DFT results

Zr₂Co₃Ge (space group P6₃/mmc) was studied in r²SCAN, where its Co quadrupolar coupling magnitude equals 18.4 MHz, its max. NQR freq. (Co) equals 3.85 MHz, its V_zz(Ge) equals -2.85 ×10²¹ V/m², its quadrupole asymmetry parameter for germanium equals 0.10, its Ge quadrupolar coupling magnitude equals 13.5 MHz and its max. NQR freq. (Ge) equals 2.25 MHz.